Task: estimate the r2SCAN+U shifted to the HSE06 gap result for tetragonal Ba4Fe3MoO12 (P4/mmm, No. 123).
Answer: computed absorption onset relative to the band gap 0.37 eV, direct absorption onset at α = 10 μm⁻¹ 1.68 eV, absorption coefficient at 589 nm from direct transitions 19 per μm and theoretical maximum power conversion efficiency of a 0.5 μm thick solar cell from direct absorption 21.8 %